Computed values

Crystal & Symmetry & System & Functional & Remark & Result \\
\hline
V2Au & C2/m & -0.5% biaxial strain in the (100) plane & r2SCAN meta-GGA & - & density of states within about 0.2 eV of the Fermi level 0.943 states/eV per atom; energy relative to the unstrained cell 0.562 meV/atom; mean in-plane stress, positive in tension -1.184 GPa \\
InSnTe2 & R-3m & interstitial H & r2SCAN meta-GGA & sensitive to the k-mesh & binding energy of one added H atom -0.82 eV \\